MACE-MPA-0 (machine-learned potential) run on NbVN2 (Pmma, No. 51) finished: volume of the unit cell (Z = 2) = 78.10 Å³
hybrid DFT (HSE06) run on germanium ditelluride (Pbcn, No. 60) finished: unit cell volume = 368.4 Å³, number of atoms in the cell = 12, volume per atom = 30.70 Å³
GFN1-xTB (tight binding) run on Cu2ClI (P3m1) finished: unit cell volume = 101.3 Å³, number of formula units Z = 1
DFT (r2SCAN) run on Cu2Mo2O5 (P-1, No. 2) finished: cell volume = 833.8 Å³, number of formula units Z = 8, volume per atom = 11.58 Å³
DFT (PBEsol) run on Cu4Al (P-3m1, No. 164) finished: conventional cell volume (10 atoms) = 120.5 Å³, volume per atom = 12.05 Å³
DFT (PBEsol) run on Hf2Co4Ga3 (C2/m) finished: cell volume = 244.8 Å³, number of atoms in the cell = 18
DFT (r2SCAN) run on BaCu2As2 (I4/mmm, No. 139) finished: unit cell volume (10 atoms) = 208.2 Å³, volume per atom = 20.82 Å³
r2SCAN+D3(BJ) run on MgCd2Zn3O6 (P31m, No. 157) finished: cell volume = 156.4 Å³, number of atoms in the cell = 12